ordered In0.5Ga0.5P [R3m], R3m ordering, 38% unlike pairs / hybrid DFT (HSE06) (remark: doubtful: it includes the strain energy of another functional's geometry) / energy relative to the R3m ordering with 25% unlike pairs: 0.484 meV per atom